Computed values

Hg1 K1 Rb1 Sb1 (P-3m1, no. 164) / DFT (LDA) / DOS within ~0.2 eV of E<sub>F</sub> 0.558 states/eV per atom
P3 Tc2 (C2/m, no. 12) / DFT (r2SCAN) / DOS within ~0.2 eV of E<sub>F</sub> 0.261 states/eV per atom
zirconium(II) oxide (P-62m, no. 189), in the TiO lattice / DFT (PBEsol) / DOS within ~0.2 eV of E<sub>F</sub> 0.058 states/eV per atom / direction-averaged Drude plasma frequency 2.335 eV / Drude plasma frequency for light polarized in the basal plane 2.287 eV / unscreened plasma frequency along c 2.426 eV / direction-averaged ρλ 59.98 10⁻¹⁶ Ω m² / ρ<sub>0λ</sub> within the basal plane 59.69 10⁻¹⁶ Ω m²
Ag3 Au2 In2 Ni1 (Amm2, no. 38), in the Au<sub>2</sub>Cu<sub>3</sub>NiIn<sub>2</sub> lattice / DFT (LDA) / DOS within ~0.2 eV of E<sub>F</sub> 0.335 states/eV per atom
FeNbF6 (Fm-3m) / DFT (r2SCAN) / DOS within ~0.2 eV of E<sub>F</sub> 0.603 states/eV per atom / spin polarisation near the Fermi level -100 % / maximum spin magnetic moment on a single atom 3.696 μ_B
Au1 Bi1 Cu1 Sn2 (P3m1, no. 156) / DFT (LDA) / DOS within ~0.2 eV of E<sub>F</sub> 0.435 states/eV per atom
S1 Se5 Ti2 V1 (P3m1, no. 156), in the Hf<sub>2</sub>VSSe<sub>5</sub> lattice / rev-vdW-DF2 / DOS within ~0.2 eV of E<sub>F</sub> 0.486 states/eV per atom / spin polarisation near the Fermi level 50.82 % / maximum spin magnetic moment on a single atom 1.259 μ_B
copper aluminium ditelluride (R3m, no. 160) / rev-vdW-DF2 / DOS within ~0.2 eV of E<sub>F</sub> 0.098 states/eV per atom
CaCu3Si2 (P6/mmm) / BEEF-vdW / DOS within ~0.2 eV of E<sub>F</sub> 0.381 states/eV per atom
MgRh5 (R32), at 6 GPa / DFT (r2SCAN) / DOS within ~0.2 eV of E<sub>F</sub> 1.329 states/eV per atom
trigonal BaSi2 (P-3m1), at 2 GPa / DFT (LDA) / DOS within ~0.2 eV of E<sub>F</sub> 0.378 states/eV per atom
Au1 In3 Sb4 (I-42m, no. 121) / r2SCAN+SOC / DOS within ~0.2 eV of E<sub>F</sub> 0.486 states/eV per atom